| Formula | Space group | Theory | Remark | ΔH_f [eV/atom] |
|---|---|---|---|---|
| Ba6Ti4O13(O2) | P4/nmm | r²SCAN+U+rVV10 | - | -3.25 |
| PtTe | Cmcm | r2SCAN | - | -0.27 |
| Br2ClSc | C2/m | rVV10 | - | -2.13 |
| CuIn3Sb2Te2 | P-4m2 | rev-vdW-DF2 | - | -0.14 |
| Ca2N4TaTi | P2/m | r2SCAN | - | -1.56 |
| La4CoBi2 | Cmmm | SevenNet-l3i5 (machine-learned potential) | doubtful: it relaxed to a cell whose proportions differ from the given one's by over 8% | -0.64 |
| Co2AlGe | Fm-3m | r2SCAN | - | -0.27 |
| Cd2Mg2S3Se | Pmm2 | HSE06 | - | -1.13 |
| F2H4O3Ti | P-1 | r²SCAN+rVV10 | - | -2.03 |
| Br8Fe2In | Cm | r²SCAN+U+rVV10 | - | -0.74 |
| CuZn2Zr | F-43m | r2SCAN | - | -0.24 |
| O3PtSr | Cmcm | r2SCAN | - | -1.72 |
| Rb2LiVI6 | C2/m | r²SCAN+U+rVV10 | - | -1.17 |
| Cu4Au5 | I4/mmm | r2SCAN | - | -0.03 |
| CsTl3Sn4S6 | P-1 | r²SCAN+rVV10 | - | -0.61 |
| Co4RhTa | F-43m | r2SCAN | - | -0.17 |
| Ag2Ba3In4 | C2/m | r2SCAN | - | -0.45 |
| HgZnGe2Bi4 | I-4 | PBEsol | - | 0.19 |
| AlCo2Si | P4/mmm | r2SCAN | - | -0.52 |
| Cs2O14Pu3Te2 | P-1 | r2SCAN | - | -2.24 |
| BaCuLuSeTe2 | Cmcm | r²SCAN+rVV10 | - | -1.55 |
| CuK3O2 | Pnnm | r²SCAN+U | - | -1.21 |
| Ag2Se4TiZn | I-42m | r2SCAN | - | -0.67 |
| In4Se | I4/m | r²SCAN+rVV10 | - | -0.15 |